First-principles data

At the G0W0 with the Bethe-Salpeter equation (from r2SCAN) level, ThNI (space group Pnma) (remark: estimated for the indirect exciton, with the direct one at 4.25 eV) shows a theoretical optical gap by G0W0 and the Bethe-Salpeter equation of 3.93 eV.